DFT results

Task: estimate the r2SCAN result for BeGeN2 [I-42d] (remark: signs depend on the cell's orientation).
Answer: piezoelectric stress coefficient (e14) -0.11 C/m² and piezoelectric stress coefficient (e36) 0.01 C/m²